Compound, Space group, System, Method, Remark, Result
BeGeAsP, Cc, "(110) surface, ending in half a plane of As over Be, from the bulk band edges", DFT-HSE06, -, surface electron affinity 3.71 eV
TiGeSi(010), "Cmcm, #63", -, RPBE, "on (010), O next to Ge, H to Ge and Ti", "Ea(H2O(g) dissociative adsorption, RPBE) 1.15 eV; DFT-RPBE H2O dissociation barrier relative to the adsorbed molecule 1.21 eV; RPBE transition-state energy for H2O dissociation 1.146 eV"